compound & space group & theory & result \\
\hline
SrZn4 & Cmcm & r²SCAN & Zn 3d orbital occupancy per atom 10; normalized first moment of the occupied Zn 3d projected density of states about EF -7.36 eV \\
Cu3 Sb1 Te4 & I-42m & r²SCAN+rVV10 & Cu 3d orbital occupancy per atom 9.8; normalized first moment of the occupied Cu 3d projected density of states about EF -2.72 eV; Sb 5s orbital occupancy per atom 1.7; normalized first moment of the occupied Sb 5s projected density of states about EF -10.31 eV; Sb 5p orbital occupancy per atom 2.9; Te 5s orbital occupancy per atom 1.8 \\
Al1 Ga1 Ge1 Mg1 & Pm & r²SCAN & Ge 4s orbital occupancy per atom 1.6; normalized first moment of the occupied Ge 4s projected density of states about EF -8.31 eV; Ge 4p orbital occupancy per atom 3.2; normalized first moment of the occupied Ge 4p projected density of states about EF -3.18 eV \\
Ba2Pt6InAs & R-3m & r²SCAN & Ba 5p orbital occupancy per atom 6.0; normalized first moment of the occupied Ba 5p projected density of states about EF -13.74 eV; Pt 5d orbital occupancy per atom 9.1; normalized first moment of the occupied Pt 5d projected density of states about EF -3.02 eV; In 5s orbital occupancy per atom 1.2; normalized first moment of the occupied In 5s projected density of states about EF -6.69 eV \\
C10H10Br4I2N2O2U & P-1 & r²SCAN+rVV10 & N 2p orbital occupancy per atom 3.4; centre of gravity of the occupied N 2p states with respect to the top of the valence band -6.95 eV; H 1s orbital occupancy per atom 0.6; centre of gravity of the occupied H 1s states with respect to the top of the valence band -6.42 eV; U 6d orbital occupancy per atom 1.9; centre of gravity of the occupied U 6d states with respect to the top of the valence band -2.76 eV \\
Ga1 La1 Ni1 Pd1 & P-3m1 & r²SCAN & Pd 4d orbital occupancy per atom 9.2; normalized first moment of the occupied Pd 4d projected density of states about EF -3.53 eV; Ga 4s orbital occupancy per atom 1.2; normalized first moment of the occupied Ga 4s projected density of states about EF -7.07 eV; Ga 4p orbital occupancy per atom 2.3; normalized first moment of the occupied Ga 4p projected density of states about EF -2.90 eV \\
RbK2ScV2O8 & P-3m1 & r²SCAN & V 3d orbital occupancy per atom 3.0; centre of gravity of the occupied V 3d states with respect to the top of the valence band -2.87 eV; O 2p orbital occupancy per atom 4.9; centre of gravity of the occupied O 2p states with respect to the top of the valence band -1.81 eV \\
calcite LuBO3 & R-3c & r²SCAN & Lu 5d orbital occupancy per atom 1.1; centre of gravity of the occupied Lu 5d states with respect to the top of the valence band -3.38 eV; Lu 4f orbital occupancy per atom 14; centre of gravity of the occupied Lu 4f states with respect to the top of the valence band -1.84 eV; B 2p orbital occupancy per atom 1.0; centre of gravity of the occupied B 2p states with respect to the top of the valence band -4.57 eV \\